SCAN+rVV10 predicts that tetragonal ordered Au<sub>2</sub>AgZn<sub>0.5</sub>Cd<sub>0.5</sub> in I4/mmm, no. 139 (+3% uniaxial strain along [110], other dimensions held) has a density of states within about 0.2 eV of the Fermi level of 0.280 states/eV per atom.
PBEsol predicts that orthorhombic Sn<sub>2</sub>NiAg<sub>4</sub>Au in Amm2, no. 38 has a density of states within about 0.2 eV of the Fermi level of 0.393 states/eV per atom.
PBEsol gives trigonal Au<sub>2</sub>Pd<sub>2</sub>Mo in P-3m1, no. 164 a density of states within about 0.2 eV of the Fermi level of 0.775 states/eV per atom, a shear modulus (Hill average) of 38.04 GPa, a Young's modulus (Hill average) of 107.3 GPa, an elastic constant C11 of 274.9 GPa, an elastic constant C12 of 219.3 GPa and an elastic constant C13 of 130.7 GPa.
r²SCAN-L gives orthorhombic Au<sub>3</sub>AgNb<sub>6</sub> in Amm2, no. 38 a density of states within about 0.2 eV of the Fermi level of 0.710 states/eV per atom.
LDA gives tetragonal LuLaSb<sub>2</sub> in P4/mmm, no. 123 a density of states within about 0.2 eV of the Fermi level of 0.131 states/eV per atom.
LDA predicts that the (100) surface plane of tetragonal Ni<sub>2</sub>HfSi<sub>2</sub> in P4/nmm, no. 129 (3.7 Å film) (remark: doubtful) has a density of states within about 0.2 eV of the Fermi level of 0.668 states/eV per atom.
HSE06 predicts that orthorhombic Ni<sub>2</sub>PtCo<sub>3</sub>W<sub>2</sub> in Pmm2, no. 25 (-0.75% uniaxial strain along [001]) has a density of states within about 0.2 eV of the Fermi level of 0.438 states/eV per atom, an energy relative to the unstrained cell of 0.463 meV/atom and a uniaxial stress, positive in tension of -1.958 GPa.
PBEsol predicts that cubic RhMo<sub>3</sub> in Pm-3n, no. 223 has a density of states within about 0.2 eV of the Fermi level of 1.317 states/eV per atom, a shear modulus (Hill average) of 105.7 GPa, a Young's modulus (Hill average) of 282.4 GPa, an elastic constant C11 of 520.1 GPa, an elastic constant C12 of 169.1 GPa and an elastic constant C44 of 74.38 GPa.
HSE06 gives VIr3 in Pm-3m a density of states within about 0.2 eV of the Fermi level of 0.336 states/eV per atom and a mean Fermi velocity of 6.746 10⁵ m/s.
LDA gives AlBNP in Pmm2 (-1.2% uniaxial strain along [001]) a density of states within about 0.2 eV of the Fermi level of 0.155 states/eV per atom, a mean Fermi velocity of 9.007 10⁵ m/s, an energy relative to the unstrained cell of 1.070 meV/atom and a uniaxial stress, positive in tension of -2.468 GPa.
PBEsol gives the (001) surface plane of tetragonal RuMoV in P4/nmm, no. 129 (9.2 Å film) a density of states within about 0.2 eV of the Fermi level of 0.792 states/eV per atom.
r²SCAN-L predicts that tetragonal InPd<sub>2</sub>Pt in P4/mmm, no. 123 has a density of states within about 0.2 eV of the Fermi level of 0.800 states/eV per atom and a mean Fermi velocity of 3.705 10⁵ m/s.